DFT results

formula  space group  theory  result
Lu₁₅ZrO₂₄  C2, No. 5  DFT (r2SCAN)  lutetium 5d occupation number per atom 1.2; normalized first moment of the occupied Lu 5d projected density of states about E_F -7.32 eV; lutetium 4f occupation number per atom 14; normalized first moment of the occupied Lu 4f projected density of states about E_F -6.34 eV; zirconium 4d occupation number per atom 1.9; normalized first moment of the occupied Zr 4d projected density of states about E_F -7.58 eV
ordered NiIn₀.₅Al₀.₅  P4/mmm, No. 123  DFT (r2SCAN)  nickel 3d occupation number per atom 9.0; normalized first moment of the occupied Ni 3d projected density of states about E_F -2.00 eV; indium 5s occupation number per atom 1.0; normalized first moment of the occupied In 5s projected density of states about E_F -6.92 eV; indium 5p occupation number per atom 2.4; normalized first moment of the occupied In 5p projected density of states about E_F -4.30 eV